Crystal & Space group & Case & Functional & Result \\
\hline
Ti4C3N & R-3m & - & r²SCAN & volume per atom 10.0 Å³ per atom \\
V$_2$Gd$_5$O$_{12}$ & C2, no. 5 & 600 K & r2SCAN+U & frequency at which the normalised accumulated lattice thermal conductivity for 100 nm crystallites reaches 50% 64 1/cm; frequency at which the normalised accumulated lattice thermal conductivity for 100 nm crystallites reaches 90% 197 1/cm \\
Ga$_4$ZnCa$_5$ & P4/mmm, no. 123 & - & r²SCAN & volume-normalised absorption cross-section of a small spherical particle in water over 400–700 nm 27 μm²/μm³; volume-normalised absorption cross-section of a small spherical particle in water over 700–1350 nm 5.2 μm²/μm³ \\
Sc$_2$MnMg$_2$S$_6$ & C2/m, no. 12 & - & r2SCAN and HSE06 & highest polar longitudinal optical phonon frequency 404 1/cm \\